DFT results

| formula | symmetry | experiment | method | remark | result |
|---|---|---|---|---|---|
| Tb3DyN4 | Pm-3m | - | r2SCAN shifted to the HSE06 gap | 4f levels left out | refractive index at long wavelengths 3.20; electronic permittivity 10.2; refractive index at 589 nm 2.87; onset of direct absorption at 1 per μm 1.06 eV; calculated onset above band gap 0.26 eV; onset of direct absorption at 10 per μm 1.21 eV |
| C4H8N12O6 | P21/c | - | r2SCAN+rVV10 shifted to the HSE06 gap | - | refractive index at long wavelengths 1.78; electronic permittivity 3.16; refractive index at 589 nm 1.85; birefringence at long wavelengths 0.504; birefringence at 589 nm 0.601; Abbe number 12 |
| Er(HSO4)3-II | - | - | r2SCAN shifted to the HSE06 gap | - | refractive index at long wavelengths 1.59; electronic permittivity 2.54; refractive index at 589 nm 1.60; birefringence at long wavelengths 0.036; birefringence at 589 nm 0.037; Abbe number 82 |
| KTlRhF6 | P312 | - | r2SCAN shifted to the HSE06 gap | - | refractive index at long wavelengths 2.78; electronic permittivity 7.72; birefringence at long wavelengths 1.354; birefringence at 589 nm 1.582; onset of direct absorption at 1 per μm 1.02 eV; calculated onset above band gap 0.17 eV |
| Na3Np3ZrS8 | R-3m | - | r2SCAN shifted to the HSE06 gap | - | refractive index at long wavelengths 2.64; electronic permittivity 6.98; refractive index at 589 nm 2.76; birefringence at long wavelengths 0.650; birefringence at 589 nm 0.688; onset of direct absorption at 1 per μm 1.29 eV |
| Li2ZnF4 | C2/m | - | r2SCAN shifted to the HSE06 gap | - | refractive index at long wavelengths 1.38; electronic permittivity 1.92; refractive index at 589 nm 1.39; birefringence at long wavelengths 0.021; birefringence at 589 nm 0.022; Abbe number 100 |
| ZnMo2O4 | P-1 | - | r2SCAN+U shifted to the HSE06 gap | - | refractive index at long wavelengths 2.79; electronic permittivity 7.76; refractive index at 589 nm 1.85; birefringence at long wavelengths 0.705; birefringence at 589 nm 0.519; onset of direct absorption at 1 per μm 1.12 eV |
| CO2 | P42/mnm | CO2 (solid, Pa-3): refractive index 1.41 (at 589 nm) | r2SCAN+rVV10 shifted to the HSE06 gap | - | refractive index at long wavelengths 1.51; electronic permittivity 2.28; refractive index at 589 nm 1.52; birefringence at long wavelengths 0.251; birefringence at 589 nm 0.261; Abbe number 68 |